Calculated properties

crystal  space group  theory  compression modulus [GPa]
Ti4Co2Pt3  P-3m1  r2SCAN meta-GGA  183
PrB2O4Cl  P2_1  r2SCAN+rVV10  76
Ho2Cu2O5  Pna2_1  r2SCAN meta-GGA  136
Na2ReCl6  R-3  r2SCAN+rVV10  16
YAu2GaAl  P4/nmm  r2SCAN meta-GGA  113
Sc2Ag2Cu2MgIn  P-4m2  r2SCAN meta-GGA  92
Co2CdIn5  Cccm  r2SCAN meta-GGA  62
AlGa3GeO8  Cm  SevenNet-l3i5 (machine-learned potential)  153
TiCrC2  P63/mmc  r2SCAN meta-GGA  259
CoGa2TeO8  Cmmm  r2SCAN+U  208
Sc2MgPt3  P4/mmm  r2SCAN meta-GGA  140
MoIn4  Im-3m  r2SCAN meta-GGA  78